Simulation summary

1. Cu4O3 (space group I41/amd): r2SCAN bulk modulus 140 GPa
2. CaPdAuGa2 (space group P4/nmm): r2SCAN bulk modulus 88 GPa
3. trigonal MgKPCl6 (space group P312): PET-MAD-S 1.6 (machine-learned potential) bulk modulus 20 GPa
4. Ca5Al6O14 (space group Cmc21): r2SCAN bulk modulus 112 GPa
5. hexagonal Kr (space group P6_3/mmc): LDA bulk modulus 7 GPa [observed: Kr (fcc, Fm-3m): bulk modulus 3.61 GPa (low temperature)]
6. hexagonal CaAs (space group P6_3/mmc): r²SCAN+rVV10 bulk modulus 54 GPa
7. tetragonal PdNiSrGe2 (space group I-4m2): r2SCAN bulk modulus 80 GPa
8. tetragonal Bi2SnZn (space group I-42d): r²SCAN+rVV10 bulk modulus 42 GPa
9. orthorhombic NiMoWB2 (space group Imm2): r2SCAN bulk modulus 332 GPa
10. tetragonal CdPd2Pt (space group P4/mmm): PBEsol bulk modulus 186 GPa
11. Ca4Pb3Ti3Ta5O24F3 (space group P1): r2SCAN bulk modulus 125 GPa
12. MoCo3Ga2 (space group P4/mmm): r2SCAN bulk modulus 173 GPa
13. rhombohedral ordered Na0.5Li2.5Sn2 (space group R3m): r2SCAN bulk modulus 28 GPa
14. BaLaMg2 (space group P4/mmm): PBEsol bulk modulus 26 GPa
15. cubic perovskite SnSrO3: r2SCAN bulk modulus 167 GPa
16. monoclinic Pt2Ni2Mo (space group C2/m): r2SCAN bulk modulus 265 GPa